Computed values

r²SCAN run on platinum diselenide (PtSe₂) (Fd3̄m, #227), temperature: 100 finished: lattice thermal conductivity in its best direction at 100 K by the Boltzmann equation in r2SCAN = 97.38 W/(m K), mean lattice thermal conductivity with one isotope of each element at 100 K by the Boltzmann equation in r2SCAN = 108.00 W/(m K), share of the heat-carrying phonons' scattering that is by four-phonon collisions at 100 K by the Boltzmann equation in r2SCAN = 1.3 %, free path beyond which half of the heat is carried at 100 K by the Boltzmann equation in r2SCAN = 1771.2 nm, lattice thermal conductivity along a at 100 K by the Boltzmann equation in r2SCAN = 97.38 W/(m K), lattice thermal conductivity along b at 100 K by the Boltzmann equation in r2SCAN = 97.38 W/(m K)